At the DFT (r2SCAN) level, RhWV4 (C2/m) shows a cell volume of 163.8 Å³, a number of atoms in the cell of 12 and a volume per atom of 13.65 Å³. According to CHGNet 0.3.0 (machine-learned potential), SnIn3Pd8 (P-6m2) has a cell volume of 204.9 Å³, a number of atoms in the cell of 12 and a volume per atom of 17.07 Å³. At the PET-OMat-S (machine-learned potential) level, FeP2 (Immm) shows a cell volume of 76.56 Å³ and a number of formula units Z of 2. According to r²SCAN+SOC, Ga4La3 (Immm) has a cell volume (Z = 2) of 368.5 Å³. At the DFT (PBEsol) level, Co8Ni12Cu3B6 (Fm-3m) shows a cell volume (116 atoms) of 1100 Å³. At the AM05 level, Fe2LuO4 (R-3m) shows a cell volume (hexagonal axes, 21 atoms) of 248.6 Å³. According to r²SCAN+SOC, BaCdSn2Te4 (P2/m) has a cell volume of 275.7 Å³, a number of atoms in the cell of 8 and a volume per atom of 34.47 Å³. According to r²SCAN+rVV10, rock-salt thallium iodide has a cell volume of 336.2 Å³ and a number of formula units Z of 4. At the DFT (r2SCAN) level, PtPdTi2 (Cmmm) shows a cell volume (8 atoms) of 123.2 Å³. According to DFT (r2SCAN), LiCdInO3 (C2/m) has a cell volume (24 atoms) of 283.0 Å³. According to DFT (PBEsol), niobium nitride (P6_3mc) has a cell volume (4 atoms) of 51.55 Å³. At the DFT (r2SCAN) level, Al3Ag2 (P-3m1) shows a cell volume (Z = 1) of 88.18 Å³.